{"formula": "Rh4PtGa5", "sg": "P4/mmm", "xc": "PET-OMat-S (machine-learned potential)", "unit cell volume (10 atoms) [Å³]": 143.1}